First-principles data

Crystal, Symmetry, Functional, Result
K2NF7, P-1, r2SCAN meta-GGA, formation energy -1.4 eV per atom
orthorhombic PdBa3O4, "Cmcm, orthorhombic", HSE06 hybrid DFT, calculated least direct gap 2.54 eV; calculated band gap with spin-orbit coupling 2.03 eV
tetragonal Al5Ni2Hf, "I4/mmm, tetragonal", r2SCAN meta-GGA, wavelength (dip in reflectance) 470 nm; reflectance (dip in reflectance) 46 %
Ca6As3P, P21/c, r2SCAN+rVV10 shifted to the HSE06 gap, refractive index at long wavelengths 2.74; electronic permittivity 7.50; refractive index at 589 nm 3.44; birefringence at long wavelengths 0.048; birefringence at 589 nm 0.125; onset of direct absorption at 1 per μm 1.93 eV